Simulation summary

| formula | symmetry | theory | unit cell volume (hexagonal axes, 24 atoms) [Å³] |
|---|---|---|---|
| Sc3O | R-3c, #167 | MACE-MPA-0 (machine-learned potential) | 426.6 |